tetragonal PtBaN (space group P4₂/mmc) by r2SCAN -> volume of the conventional unit cell (6 atoms) 125.9 Å³
tetragonal RhIrHf₂As₂ (space group P4̄m2) by LAK -> volume of the conventional unit cell (Z = 1) 114.4 Å³
CsLuO2 (space group P4/nmm) by r²SCANh -> volume of the conventional unit cell 166.7 Å³, number of atoms in the cell 8
AlB2-type hafnium diboride by MACE-MPA-0 (machine-learned potential) -> volume of the conventional unit cell (Z = 1) 29.95 Å³, volume per atom 9.985 Å³
tetragonal HgK₂O₂ (space group I4/mmm) by r²SCAN+rVV10 -> volume of the conventional unit cell 206.5 Å³, number of atoms in the cell 10
monoclinic strontium metavanadate (space group C2/m) by PBEsol -> volume of the conventional unit cell 293.0 Å³, number of formula units Z 2, volume per atom 16.28 Å³
InGa6As4Sb3 (space group Cm) by PET-OMat-S (machine-learned potential) -> volume of the conventional unit cell (28 atoms) 760.5 Å³
tetragonal ZnSrBa₂ (space group P4/mmm) by PET-MAD-S 1.6 (machine-learned potential) -> volume of the conventional unit cell 185.0 Å³, number of atoms in the cell 4, volume per atom 46.25 Å³
tetragonal Ga₃ZnLu (space group I4mm) by AM05 -> volume of the conventional unit cell 177.4 Å³, number of atoms in the cell 10, volume per atom 17.74 Å³
KAgH3 (space group I4/mmm) by WC -> volume of the conventional unit cell (20 atoms) 250.3 Å³, volume per atom 12.51 Å³
monoclinic Ag₂K₆IBr₃ (space group C2) by r²SCAN+D4 -> volume of the conventional unit cell (24 atoms) 929.0 Å³, volume per atom 38.71 Å³
tetragonal AlAg₄La₅ (space group P4/mmm) by PBEsol -> volume of the conventional unit cell (10 atoms) 263.6 Å³, volume per atom 26.36 Å³
tetragonal lanthanum aluminum oxide (space group I4/mcm) by PET-MAD-S 1.6+D3(BJ) (machine-learned potential) -> volume of the conventional unit cell (Z = 4) 213.5 Å³
monoclinic hafnium tetrachloride (space group P2/c) by PBE+D3(BJ) -> volume of the conventional unit cell (Z = 2) 272.8 Å³
trigonal PTaC₂ (space group P3m1) by PBE+D3(BJ) -> volume of the conventional unit cell 106.3 Å³, number of atoms in the cell 8
ScVMnOs (space group F-43m) by PBE+rVV10L (remark: doubtful) -> volume of the conventional unit cell 229.7 Å³, number of formula units Z 4